First-principles data

compound; space group; case; functional; remark; result
Hf3TiIn; Imm2; -; TPSS; -; density of states within about 0.2 eV of the Fermi level 1.099 states/eV per atom
SrPd2Pb2; P4/nmm; -; MS2; -; density of states within about 0.2 eV of the Fermi level 0.549 states/eV per atom
(110) WPt4 surface; I4/m; 13.2 Å film; optB86b-vdW; -; density of states within about 0.2 eV of the Fermi level 0.854 states/eV per atom
(10-10) Sc3RuPt2 surface; P-3m1; 11.8 Å film; r²SCAN; doubtful; density of states within about 0.2 eV of the Fermi level 0.486 states/eV per atom
ZrMoSe4; C2/m; -; r2SCAN+rVV10; -; "density of states within about 0.2 eV of the Fermi level 0.294 states/eV per atom; spin polarisation near the Fermi level 88.91 %; largest spin moment on one atom 1.739 μB"
(0001) Fe7Co2 surface; P-3m1; 14.6 Å film; vdW-DF2; -; "density of states within about 0.2 eV of the Fermi level 0.646 states/eV per atom; spin polarisation near the Fermi level -51.08 %; largest spin moment on one atom 3.001 μB"
BaCu2Si; R3m; -; HSE06; -; "density of states within about 0.2 eV of the Fermi level 0.422 states/eV per atom; mean Fermi velocity 4.988 10⁵ m/s"
(11-20) BaPtAl2 surface; R3m; 10.9 Å film; r2SCAN+rVV10; doubtful; density of states within about 0.2 eV of the Fermi level 0.524 states/eV per atom
Ba2Al6BiSb; Amm2; -; HISS; -; density of states within about 0.2 eV of the Fermi level 0.294 states/eV per atom
HfIrRhSn; I-4m2; -; rSCAN; -; "density of states within about 0.2 eV of the Fermi level 0.283 states/eV per atom; mean Fermi velocity 2.799 10⁵ m/s"
(010) Sc6As5Se surface; C2/m; 17.2 Å film; r2SCAN-L; -; density of states within about 0.2 eV of the Fermi level 0.304 states/eV per atom
Nb3Sb; Pm-3n; +2.4% biaxial strain in the (110) plane; optB86b-vdW; -; "density of states within about 0.2 eV of the Fermi level 0.597 states/eV per atom; energy relative to the unstrained cell 18.00 meV/atom; mean in-plane stress, positive in tension 6.450 GPa"
ordered Sn0.4Si0.2Ge0.4; R3m; at 4 GPa; HISS; -; density of states within about 0.2 eV of the Fermi level 0.043 states/eV per atom
TaNi3; Pmmn; -0.5% biaxial strain in the (001) plane; OFR2; -; density of states within about 0.2 eV of the Fermi level 0.612 states/eV per atom
PbSi3; P-6m2; -; LDA; -; density of states within about 0.2 eV of the Fermi level 0.191 states/eV per atom
ZnScSe2; P4/mmm; -; LDA; -; "density of states within about 0.2 eV of the Fermi level 0.404 states/eV per atom; mean Fermi velocity 6.483 10⁵ m/s"